Calculated properties

Formula, Space group, Method, Result
Ni3In, No. 59, r2SCAN, mean atomic volume 13 Å3/atom
Sc6PdCu5, Cmmm, r2SCAN, electron occupation of the 3d subshell per scandium atom 1.9; E_F-referenced center of mass of the occupied Sc 3d partial DOS -1.98 eV; electron occupation of the 4d subshell per palladium atom 9.3; E_F-referenced center of mass of the occupied Pd 4d partial DOS -3.79 eV; electron occupation of the 3d subshell per copper atom 9.7; E_F-referenced center of mass of the occupied Cu 3d partial DOS -3.34 eV
In2Ga2S5Se, C2, r2SCAN, mean atomic volume 21 Å3/atom
Ir10NiPt, I4/mmm, HSE06, DOS near E_F (about ±0.4 eV) 0.760 states/eV per atom; mixing enthalpy with respect to P4/mmm Ir5Pt and P4/mmm Ir5Ni 4.906 meV atom⁻¹